Compound, Space group, Case, Functional, Remark, Result
TlAgHfS3, P21/m, -, r²SCAN, -, volume 23 Å³ per atom
Au3Cu4Rh, "I4/mmm, No. 139", -, r²SCAN, -, bulk modulus 170 GPa
Ir2W, "Cmcm, No. 63", -, r²SCAN, -, reflectance (450 nm) 58 %; reflectance (550 nm) 57 %; reflectance (633 nm) 57 %; reflectance (650 nm) 57 %
CoY2Se, "Cmcm, No. 63", (010) facet, r²SCAN, -, surface energy 0.5 J/m²
GaSc4PSe2, "P2/m, No. 10", -, r²SCAN, -, shear modulus 51.8 GPa; Young's modulus 129 GPa; Poisson ratio 0.24; density 4.50 g/cm³; hydrostatic bulk modulus 83.3 GPa; universal anisotropy index 0.62
Au5Ag2Mg2, "P-1, No. 2", -, r²SCAN, -, states at the Fermi level 0.26 per eV per atom
Ga3Pd4Y2Ge, "P-4m2, No. 115", -, r²SCAN, -, permittivity at 633 nm (ε1) -9.1; permittivity at 633 nm (ε2) 13
Ti5HgS8, "C2/m, No. 12", -, r²SCAN+rVV10, the magnetic order is undecided, largest atomic moment 0.46 μB; magnetisation 0.00 T; size of the spin polarisation at Fermi level 0.00 %; lead of parallel spins over the best other order -4 meV per magnetic atom
V2PdAgS4, P-3m1, -, PET-OMat-S (machine-learned potential), -, shear modulus (Hill average) 37.78 GPa; Young's modulus (Hill average) 100.0 GPa; elastic constant C11 134.6 GPa; elastic constant C12 46.08 GPa; elastic constant C13 60.25 GPa; elastic constant C33 312.7 GPa
Ba2AmB2O6, "C2/m, No. 12", -, r²SCAN, -, mean Bader charge (Ba) 1.57 e; mean Bader charge (Am) 1.65 e; mean Bader charge (B) 2.38 e; mean Bader charge (O) -1.59 e
V2GdSmO8, "I-4m2, No. 119", -, r²SCAN, -, mean electron effective mass 1.20 electron masses
W2Mo5Tc4RuAl2, P4/mmm, -, GGA-PBEsol, -, bulk modulus 269 GPa